We ran r2SCAN on Ni4Cu (I4/m) and found that its imaginary part of the interband dielectric function at 0.5 eV is 105, its imaginary part of the interband dielectric function at 0.75 eV is 74, its imaginary part of the interband dielectric function at 1 eV is 42, its imaginary part of the interband dielectric function at 1.25 eV is 35, its imaginary part of the interband dielectric function at 1.5 eV is 27 and its imaginary part of the interband dielectric function at 2 eV is 19.